We ran r²SCAN on Pt$_2$RuV [Pmmn, orthorhombic] and found that its calculated VBM–CBM gap is 0.00 eV.
When CsPF$_4$ [C2, monoclinic] is calculated with rev-vdW-DF2, the calculated VBM–CBM gap is 4.47 eV.